| formula | symmetry | functional | result |
|---|---|---|---|
| Bi2O2S | I4/mmm, #139 | MACE-MPA-0 (machine-learned potential) | conventional cell volume (10 atoms) 178.8 Å³; volume per atom 17.88 Å³ |
| Ba2SrSn3O9 | P4/mmm | r2SCAN | conventional cell volume 208.7 Å³; number of atoms in the cell 15 |
| CaY2O4 | Fd-3m, #227 | PBE0 | conventional cell volume (56 atoms) 881.4 Å³ |
| Pb12S10TeSe | C2/m, #12 | PBEsol | conventional cell volume (Z = 2) 1278 Å³ |
| SrMgZnSi2 | I-4m2 | r2SCAN | conventional cell volume (10 atoms) 206.6 Å³ |
| Hg3S2 | C2/c, #15 | HSE06+D3 | conventional cell volume 472.8 Å³; number of formula units Z 4 |
| Li2SOH2 | Pm, #6 | BEEF-vdW | conventional cell volume 72.69 Å³; number of formula units Z 1; volume per atom 12.12 Å³ |
| orthorhombic MgSiN2 | Pna21 | SevenNet-0 (machine-learned potential) | conventional cell volume (16 atoms) 173.6 Å³ |
| YSc2As3 | I4/mmm | PBEsol | conventional cell volume 254.6 Å³; number of formula units Z 2; volume per atom 21.21 Å³ |
| Sr3P4 | Fdd2, #43 | HSE06 | conventional cell volume (Z = 8) 1456 Å³ |
| KBaGaTe5 | I4/mcm, #140 | r²SCAN+rVV10 | conventional cell volume 1084 Å³; number of atoms in the cell 32 |
| Zn2SeS | P3m1, #156 | PBE | conventional cell volume (8 atoms) 175.2 Å³; volume per atom 21.90 Å³ |
| AgNbO4 | P-1, #2 | r2SCAN | conventional cell volume (Z = 2) 176.4 Å³ |
| Ac2SH4 | R-3m, #166 | HSE06 | conventional cell volume (hexagonal axes, Z = 3) 344.8 Å³ |
| InGa3Al2N6 | Cm | WC | conventional cell volume (24 atoms) 284.4 Å³ |
| La2CeAu3Te3 | P-62m, #189 | PBE | conventional cell volume 260.0 Å³; number of atoms in the cell 9 |
| Sr10Cu5WMo4O30 | C2/m, #12 | r2SCAN | conventional cell volume 1234 Å³; number of atoms in the cell 100; volume per atom 12.34 Å³ |
| Ga6SeTe8 | P3m1, #156 | rev-vdW-DF2 | conventional cell volume (15 atoms) 392.0 Å³ |
| PbHgSeTe | Pmm2, #25 | PBEsol | conventional cell volume 146.6 Å³; number of atoms in the cell 4; volume per atom 36.64 Å³ |
| Zr8Cu2FeNi | P422, #89 | HSE06 | conventional cell volume 225.3 Å³; number of atoms in the cell 12 |
| La2Fe2C3 | C2/m, #12 | r2SCAN | conventional cell volume 208.0 Å³; number of formula units Z 2 |
| CuSbS2 | C2/c, #15 | r²SCAN+rVV10 | conventional cell volume (Z = 8) 666.2 Å³ |
| In2Ga2P3As | Cmm2, #35 | r2SCAN | conventional cell volume 376.4 Å³; number of atoms in the cell 16; volume per atom 23.52 Å³ |
| InNa3O2 | Pmmm | SevenNet-l3i5 (machine-learned potential) | conventional cell volume (Z = 1) 105.6 Å³ |